First-principles data

Within r2SCAN meta-GGA, hexagonal La₂Mg₆In₃ (#189) is found to have a states at the Fermi level of 0.54 per eV per atom.
A Na-for-Ba substitution in cubic Ba₂OsInO₆ (#225) (substitution level 1/6) was studied in r2SCAN meta-GGA (remark: not the ground state), where its calculated widest gap near the Fermi level equals 0.764 eV and its calculated gap between filled and empty levels equals 0.000 eV.
Within WC, rhombohedral MnAsTe₂ (#166) ((1,1) superlattice) is found to have a magnetic moment of 1.08 μB per atom.
monoclinic CuAs₂O₆ (#12) was studied in r2SCAN meta-GGA, where its magnetic moment equals 0.00 μB per atom.
Within r2SCAN meta-GGA, hexagonal Tb₃FeAlS₇ (#173) is found to have a mean Bader basin volume (Tb) of 16.1 Å³, a mean Bader basin volume (Fe) of 10.6 Å³, a mean Bader basin volume (Al) of 4.9 Å³ and a mean Bader basin volume (S) of 26.2 Å³.
Sn2TiTe6 (C2/m) was studied in rVV10, where its lowest optical phonon at the zone centre (negative if imaginary) equals 24.49 cm⁻¹.
trigonal RbFeMo₂O₈ (#164) was studied in r2SCAN+U, where its electrons per atom (filled shells, Rb 4p) equals 6.0, its band centre from the valence band top (filled shells, Rb 4p) equals -8.00 eV, its electrons per atom (filled shells, Fe 3d) equals 5.5, its band centre from the valence band top (filled shells, Fe 3d) equals -5.40 eV, its electrons per atom (filled shells, Mo 4d) equals 3.4 and its band centre from the valence band top (filled shells, Mo 4d) equals -3.42 eV.
Within r2SCAN meta-GGA, hexagonal La2O3 (P-3m1) is found to have an electron Frohlich coupling of 3.37, an electron polaron binding of 218 meV and a mean longitudinal polar phonon of 62 meV.
Within revM11, orthorhombic C₄H₆N₂S₂Sn (#59) (at 1 GPa) is found to have a calculated band gap of 10.33 eV.
Within r2SCAN meta-GGA, tetragonal La₂Pd₃ZnGe₄ (#115) is found to have an elastic constant (C11) of 167 GPa, an elastic constant (C12) of 62.0 GPa, an elastic constant (C13) of 93.3 GPa, an elastic constant (C33) of 149 GPa, an elastic constant (C44) of 50.1 GPa and an elastic constant (C66) of 32.6 GPa.
Within r2SCAN+rVV10, triclinic C₆H₆I₂N₂O (#2) is found to have an elastic constant (C44) of 16.6 GPa, an elastic constant (C55) of 10.5 GPa, an elastic constant (C66) of 7.0 GPa, an elastic constant (C14) of -1.2 GPa, an elastic constant (C15) of 1.5 GPa and an elastic constant (C16) of -0.7 GPa.
tetragonal CuInCl₄ (#82) was studied in DFT-LDA, where its bulk modulus equals 28 GPa.
Within r2SCAN+U shifted to the HSE06 gap, double perovskite Sr₂ErMoO₆ is found to have a refractive index at long wavelengths of 2.19, an electronic permittivity of 4.80, a refractive index at 589 nm of 1.69, a birefringence at long wavelengths of 0.038, a birefringence at 589 nm of 0.539 and an onset of direct absorption at 1 per μm of 1.78 eV.
cubic LiTiRhPb (#216) was studied in HSE06 hybrid DFT, where its bulk modulus equals 134 GPa.
Within r2SCAN meta-GGA, tetragonal TlLaCr₂O₈ (#126) is found to have a mean Bader charge (Tl) of 0.86 e, a mean Bader charge (La) of 2.31 e, a mean Bader charge (Cr) of 2.21 e and a mean Bader charge (O) of -0.95 e.
Within HSE06 hybrid DFT, orthorhombic ScTi₄Ni₄CuGe₅ (#44) is found to have a formation energy of -0.69 eV per atom.
Within r2SCAN meta-GGA, tetragonal Sr₂Au₃Ga₄Bi (#115) is found to have a states at the Fermi level per eV per atom of its element (Sr 4d) of 0.36, a states at the Fermi level per eV per atom of its element (Au 5d) of 0.080, a states at the Fermi level per eV per atom of its element (Ga 4s) of 0.051, a states at the Fermi level per eV per atom of its element (Ga 4p) of 0.37, a states at the Fermi level per eV per atom of its element (Bi 6s) of 0.029 and a states at the Fermi level per eV per atom of its element (Bi 6p) of 0.23.
The (001) surface of Ba2RhN2 (I4/mmm) (ending in BaN over Rh) was studied in r2SCAN meta-GGA, where its outer atoms move out from slab middle (N) equals -0.01 Å and its outer atoms move out from slab middle (Ba) equals 0.07 Å.
tetragonal HfO₂ ([110] axis strained uniaxially by +1.6%) was studied in HSE06 hybrid DFT, where its calculated band gap equals 6.24 eV. When unstrained HfO2 (phase not stated) is measured, the band gap is 5.5 eV (bulk).
Within r2SCAN with spin–orbit coupling, hole carriers in tetragonal CsNaTe (#129) is found to have a Seebeck coefficient at 900 K (doping 1e+18 per cm³) of 689 μV/K, a Seebeck coefficient at 900 K (doping 1e+19 per cm³) of 491 μV/K, a Seebeck coefficient at 900 K (doping 1e+20 per cm³) of 300 μV/K and a Seebeck coefficient at 900 K (doping 1e+21 per cm³) of 150 μV/K.
Within r2SCAN meta-GGA, tetragonal LaY₂Al₂ (#127) is found to have a reflectance (450 nm) of 48 %, a reflectance (550 nm) of 48 %, a reflectance (633 nm) of 51 % and a reflectance (650 nm) of 53 %.
Within r2SCAN+rVV10, monoclinic C₅H₆O₆U (#14) is found to have a calculated least direct gap with spin-orbit coupling of 2.58 eV.
Within r2SCAN with spin–orbit coupling, LiV4OF11 (P1) is found to have a spin magnetisation of 0.46 T.
Within r2SCAN meta-GGA, ScNi6Si4 (P-6m2) is found to have an interband ε2 (0.5 eV) of 61, an interband ε2 (0.75 eV) of 46, an interband ε2 (1 eV) of 28, an interband ε2 (1.25 eV) of 22, an interband ε2 (1.5 eV) of 19 and an interband ε2 (2 eV) of 19.